DFT results

Task: estimate the revPBE result for ZrTe3O8 (space group Ia-3).
Answer: unit-cell volume 1673 Å³ and number of formula units Z 8

Task: estimate the r²SCAN result for PbCrO4 (space group P21/c).
Answer: unit-cell volume (Z = 4) 352.6 Å³

Q: What does r²SCAN give for CuO (space group P42/mmc)?
A: The conventional cell volume is 42.94 Å³, the number of formula units Z is 2 and the volume per atom is 10.73 Å³.

Q: What does r2SCAN+rVV10 give for Fe₃As₄ (space group C2/m)?
A: The cell volume V (14 atoms) is 204.8 Å³.